Computed values

compound; symmetry; theory; theoretical minimum direct energy gap [eV]; theoretical band gap with SOC [eV]; expt.
BeTe; F-43m; HSE06; 4.49; 2.38; smallest direct gap = 4.1 eV (298 K), band gap = 2.8 eV (zinc blende, 300 K, indirect, optical reflection)